DFT results

Calculations on Sn$_2$PO$_4$F (space group No. 2) with r²SCAN+rVV10 yield an energy above the convex hull of competing phases of 0 meV per atom. Calculations on Be2GaAl5Si2N10 (space group P21) with r2SCAN yield an energy above the convex hull of competing phases of 28 meV per atom. Calculations on TcTiZr$_3$HfSe$_{12}$ (space group No. 1) with r²SCAN+rVV10 yield an energy above the convex hull of competing phases of 56 meV per atom. Calculations on TiZnBi$_2$O$_6$ (space group No. 1) with r²SCAN+D4 yield an energy above the convex hull of competing phases of 102 meV per atom. With r²SCAN+rVV10, we obtain for ScSb$_3$Te$_6$ (space group No. 11) an energy above the convex hull of competing phases of 5 meV per atom. With r²SCAN+rVV10, we obtain for BiSn$_2$Ga (space group No. 160) (remark: with spin-orbit coupling) an energy above the convex hull of competing phases of 32 meV per atom. With r²SCAN+rVV10, we obtain for Bi$_3$In$_4$As (space group No. 215) (remark: with spin-orbit coupling) an energy above the convex hull of competing phases of 34 meV per atom. With r2SCAN, we obtain for ScTe$_5$ (space group No. 63) an energy above the convex hull of competing phases of 53 meV per atom. Calculations on TaGaPbBaO$_6$ (space group No. 216) with r2SCAN (remark: with spin-orbit coupling) yield an energy above the convex hull of competing phases of 37 meV per atom.